MgHfCoRh (P4mm) by r2SCAN => unit-cell volume 61.92 Å³, number of formula units Z 1, volume per atom 15.48 Å³